First-principles data

Crystal, Symmetry, Method, Result
HfTiS4, I-4, PET-MAD-S 1.6+D3(BJ) (machine-learned potential), unit cell volume (12 atoms) 314.3 Å³; volume per atom 26.19 Å³
MgPbHg2S4, Cm, DFT (r2SCAN), unit cell volume (16 atoms) 431.1 Å³
Nb2O2F3, C2/c, DFT (r2SCAN), unit cell volume (28 atoms) 360.3 Å³
AgAl, R-3m, RPBE, "unit cell volume (hexagonal axes, Z = 3) 104.7 Å³"
VBr3, P-1, r2SCAN+U+rVV10, unit-cell volume (Z = 2) 220.0 Å³
BN, Fmm2, rVV10, unit cell volume (Z = 4) 72.82 Å³
RaSnCl6, R-3, DFT (PBEsol), volume of the conventional unit cell (hexagonal axes) 631.2 Å³; number of formula units Z 3
Cu2GeS3, Cm, MACE-MPA-0 (machine-learned potential), unit cell volume 451.1 Å³; number of atoms in the cell 24
ScIn2GaO6, R3, SevenNet-l3i5 (machine-learned potential), unit-cell volume (hexagonal axes) 363.3 Å³; number of formula units Z 3
TaNbB3, Cmcm, DFT (r2SCAN), unit cell volume 200.2 Å³; number of formula units Z 4
CdGeN2, I-42d, ωB97X, unit cell volume (16 atoms) 210.0 Å³
TaAu3, P63/mmc, LAK, conventional cell volume 148.0 Å³; number of formula units Z 2; volume per atom 18.50 Å³
LaScO3, I4/mcm, DFT (PBEsol), volume of the conventional unit cell (20 atoms) 258.7 Å³
Mn13(As3O6)4(OH)14, P-1, r2SCAN+U+rVV10, volume of the conventional unit cell (Z = 1) 1107 Å³
ZrCu4Zn, F-43m, DFT (r2SCAN), unit cell volume 325.4 Å³; number of formula units Z 4
NiTeO4, P21/c, r2SCAN+U+rVV10, conventional cell volume (Z = 2) 130.8 Å³
ZrHf2Se, Cmcm, PET-OMat-S (machine-learned potential), cell volume (16 atoms) 326.9 Å³
orthorhombic NH4BF4, -, r2SCAN+rVV10, volume of the unit cell (40 atoms) 337.2 Å³
K2NaBi, P63/mmc, BEEF-vdW, unit-cell volume (8 atoms) 338.0 Å³
WSi2, P6/mmm, DFT (PBE), unit cell volume 42.33 Å³; number of atoms in the cell 3
Cs2LiGaF6, Fm-3m, rev-vdW-DF2, unit cell volume 636.4 Å³; number of atoms in the cell 40; volume per atom 15.91 Å³
CdMg6Se2Te5, R3m, DFT (PBE), cell volume V (hexagonal axes) 1363 Å³; number of atoms in the cell 42; volume per atom 32.45 Å³
Cs2PbCl6, P-3m1, hybrid DFT (HSE06), volume of the conventional unit cell (9 atoms) 307.7 Å³; volume per atom 34.19 Å³
YCuC, P63/mmc, DFT (r2SCAN), unit cell volume 83.10 Å³; number of atoms in the cell 6; volume per atom 13.85 Å³
Y2TaNbSi2, P-4m2, HSE03, cell volume 124.0 Å³; number of atoms in the cell 6
Sc6O4N, C2, hybrid DFT (HSE06), unit cell volume 266.1 Å³; number of formula units Z 2
Al2PAs, R3m, DFT (PBE), "unit cell volume (hexagonal axes, 12 atoms) 266.5 Å³"
HgGeSb2, R-3m, hybrid DFT (HSE06), unit cell volume (hexagonal axes) 302.6 Å³; number of atoms in the cell 12; volume per atom 25.22 Å³
Ti2Ir3Al, P4/mmm, hybrid DFT (HSE06), unit-cell volume 85.72 Å³; number of formula units Z 1; volume per atom 14.29 Å³
Tl2HgCd3Te5, Pm, r2SCAN+rVV10, volume of the unit cell 749.1 Å³; number of atoms in the cell 22
type-I clathrate K4Si23, -, HSEsol, volume of the unit cell (54 atoms) 1070 Å³
Au6BSi2, P-62m, PET-OMat-S (machine-learned potential), volume of the conventional unit cell 155.6 Å³; number of formula units Z 1